Calculated properties

When NiZr2S4 (No. 8) is calculated with r2SCAN, the rms displacement u_rms of S along [100] at T = 298 K is 0.079 angstrom, the rms displacement u_rms of S along [010] at T = 298 K is 0.078 angstrom and the r.m.s. amplitude of thermal vibration of S along the c-axis at T = 298 K is 0.079 angstrom.
When CaZnGe2O6 (No. 15) is calculated with r2SCAN, the rms displacement u_rms of Ge along [100] at T = 298 K is 0.075 angstrom, the rms displacement u_rms of Ge along [010] at T = 298 K is 0.080 angstrom, the r.m.s. amplitude of thermal vibration of Ge along the c-axis at T = 298 K is 0.069 angstrom, the rms displacement u_rms of O along [100] at T = 298 K is 0.096 angstrom, the rms displacement u_rms of O along [010] at T = 298 K is 0.104 angstrom and the r.m.s. amplitude of thermal vibration of O along the c-axis at T = 298 K is 0.089 angstrom.
When CsFe2Se3 (No. 63) is calculated with r²SCAN+rVV10, the rms displacement u_rms of Cs along [100] at T = 298 K is 0.149 angstrom, the rms displacement u_rms of Cs along [010] at T = 298 K is 0.162 angstrom, the r.m.s. amplitude of thermal vibration of Cs along the c-axis at T = 298 K is 0.141 angstrom, the rms displacement u_rms of Fe along [100] at T = 298 K is 0.117 angstrom, the rms displacement u_rms of Fe along [010] at T = 298 K is 0.137 angstrom and the r.m.s. amplitude of thermal vibration of Fe along the c-axis at T = 298 K is 0.097 angstrom.
When Gd2GeO5 (No. 62) is calculated with r2SCAN, the rms displacement u_rms of Gd along [100] at T = 298 K is 0.068 angstrom, the rms displacement u_rms of Gd along [010] at T = 298 K is 0.060 angstrom, the r.m.s. amplitude of thermal vibration of Gd along the c-axis at T = 298 K is 0.068 angstrom, the rms displacement u_rms of Ge along [100] at T = 298 K is 0.060 angstrom, the rms displacement u_rms of Ge along [010] at T = 298 K is 0.067 angstrom and the r.m.s. amplitude of thermal vibration of Ge along the c-axis at T = 298 K is 0.057 angstrom.
When MgUB2O7 (No. 57) is calculated with r2SCAN, the rms displacement u_rms of B along [100] at T = 298 K is 0.069 angstrom, the rms displacement u_rms of B along [010] at T = 298 K is 0.072 angstrom, the r.m.s. amplitude of thermal vibration of B along the c-axis at T = 298 K is 0.124 angstrom, the rms displacement u_rms of O along [100] at T = 298 K is 0.091 angstrom, the rms displacement u_rms of O along [010] at T = 298 K is 0.101 angstrom and the r.m.s. amplitude of thermal vibration of O along the c-axis at T = 298 K is 0.138 angstrom.
When Gd2Cl3 (C2/m) is calculated with r²SCAN+rVV10, the rms displacement u_rms of Gd along [100] at T = 298 K is 0.102 angstrom, the rms displacement u_rms of Gd along [010] at T = 298 K is 0.093 angstrom, the r.m.s. amplitude of thermal vibration of Gd along the c-axis at T = 298 K is 0.104 angstrom, the rms displacement u_rms of Cl along [100] at T = 298 K is 0.111 angstrom, the rms displacement u_rms of Cl along [010] at T = 298 K is 0.118 angstrom and the r.m.s. amplitude of thermal vibration of Cl along the c-axis at T = 298 K is 0.112 angstrom.
We ran r2SCAN on CaPdSeO6 (P312) and found that its r.m.s. amplitude of thermal vibration of Ca along the c-axis at T = 298 K is 0.074 angstrom, its square root of the mean-square displacement (MSD) of Ca along an axis normal to c at 298 K is 0.083 angstrom, its r.m.s. amplitude of thermal vibration of Pd along the c-axis at T = 298 K is 0.070 angstrom, its square root of the mean-square displacement (MSD) of Pd along an axis normal to c at 298 K is 0.053 angstrom, its r.m.s. amplitude of thermal vibration of Se along the c-axis at T = 298 K is 0.071 angstrom and its square root of the mean-square displacement (MSD) of Se along an axis normal to c at 298 K is 0.054 angstrom.
We ran r²SCAN+rVV10 on Cs3Na2SnP3 (No. 64) and found that its rms displacement u_rms of Sn along [100] at T = 298 K is 0.101 angstrom, its rms displacement u_rms of Sn along [010] at T = 298 K is 0.101 angstrom, its r.m.s. amplitude of thermal vibration of Sn along the c-axis at T = 298 K is 0.107 angstrom, its rms displacement u_rms of P along [100] at T = 298 K is 0.113 angstrom, its rms displacement u_rms of P along [010] at T = 298 K is 0.115 angstrom and its r.m.s. amplitude of thermal vibration of P along the c-axis at T = 298 K is 0.126 angstrom.
When Na4TlIn3O8 (R-3m) is calculated with r2SCAN, the r.m.s. amplitude of thermal vibration of O along the c-axis at T = 298 K is 0.082 angstrom and the square root of the mean-square displacement (MSD) of O along an axis normal to c at 298 K is 0.077 angstrom.
We ran r²SCAN+rVV10 on BaGaSb (No. 156) and found that its r.m.s. amplitude of thermal vibration of Ba along the c-axis at T = 298 K is 0.113 angstrom, its square root of the mean-square displacement (MSD) of Ba along an axis normal to c at 298 K is 0.108 angstrom, its r.m.s. amplitude of thermal vibration of Ga along the c-axis at T = 298 K is 0.112 angstrom, its square root of the mean-square displacement (MSD) of Ga along an axis normal to c at 298 K is 0.109 angstrom, its r.m.s. amplitude of thermal vibration of Sb along the c-axis at T = 298 K is 0.116 angstrom and its square root of the mean-square displacement (MSD) of Sb along an axis normal to c at 298 K is 0.100 angstrom.
We ran r2SCAN on SrPdIn4 (No. 63) and found that its rms displacement u_rms of In along [100] at T = 298 K is 0.115 angstrom, its rms displacement u_rms of In along [010] at T = 298 K is 0.108 angstrom and its r.m.s. amplitude of thermal vibration of In along the c-axis at T = 298 K is 0.125 angstrom.
We ran r2SCAN on ordered Ga0.5Al0.5N (No. 26) and found that its rms displacement u_rms of N along [100] at T = 298 K is 0.060 angstrom, its rms displacement u_rms of N along [010] at T = 298 K is 0.059 angstrom and its r.m.s. amplitude of thermal vibration of N along the c-axis at T = 298 K is 0.060 angstrom.
When Zn3B7O13F boracite is calculated with r2SCAN, the r.m.s. amplitude of thermal vibration of F along the c-axis at T = 298 K is 0.107 angstrom and the square root of the mean-square displacement (MSD) of F along an axis normal to c at 298 K is 0.091 angstrom.
When FeZr6Cl14 (No. 64) is calculated with r²SCAN+rVV10, the rms displacement u_rms of Cl along [100] at T = 298 K is 0.133 angstrom, the rms displacement u_rms of Cl along [010] at T = 298 K is 0.131 angstrom and the r.m.s. amplitude of thermal vibration of Cl along the c-axis at T = 298 K is 0.135 angstrom.
When TlInS2-III is calculated with r2SCAN, the r.m.s. amplitude of thermal vibration of Tl along the c-axis at T = 298 K is 0.196 angstrom, the square root of the mean-square displacement (MSD) of Tl along an axis normal to c at 298 K is 0.152 angstrom, the r.m.s. amplitude of thermal vibration of In along the c-axis at T = 298 K is 0.147 angstrom, the square root of the mean-square displacement (MSD) of In along an axis normal to c at 298 K is 0.096 angstrom, the r.m.s. amplitude of thermal vibration of S along the c-axis at T = 298 K is 0.133 angstrom and the square root of the mean-square displacement (MSD) of S along an axis normal to c at 298 K is 0.112 angstrom.
When Ga2SbAs (I-42d) is calculated with r²SCAN+rVV10, the r.m.s. amplitude of thermal vibration of Ga along the c-axis at T = 298 K is 0.099 angstrom, the square root of the mean-square displacement (MSD) of Ga along an axis normal to c at 298 K is 0.100 angstrom, the r.m.s. amplitude of thermal vibration of Sb along the c-axis at T = 298 K is 0.093 angstrom, the square root of the mean-square displacement (MSD) of Sb along an axis normal to c at 298 K is 0.092 angstrom, the r.m.s. amplitude of thermal vibration of As along the c-axis at T = 298 K is 0.089 angstrom and the square root of the mean-square displacement (MSD) of As along an axis normal to c at 298 K is 0.091 angstrom.